DFT results

Within DFT-r2SCAN, GaBPAs [R3m, No. 160] is found to have a unit-cell volume (hexagonal axes, Z = 3) of 203.5 Å³. YInSbAsO8 [I-4m2, No. 119] was studied in r²SCAN+D3(BJ)-ATM+SOC, where its cell volume V (Z = 2) equals 317.0 Å³ and its volume per atom equals 13.21 Å³. Nb8Pd [I4/mmm, No. 139] was studied in DFT-r2SCAN, where its volume of the unit cell equals 317.9 Å³, its number of atoms in the cell equals 18 and its volume per atom equals 17.66 Å³. Hg4TeSe2S [I-42m, No. 121] was studied in r²SCAN+rVV10, where its volume of the unit cell equals 471.2 Å³, its number of formula units Z equals 2 and its volume per atom equals 29.45 Å³.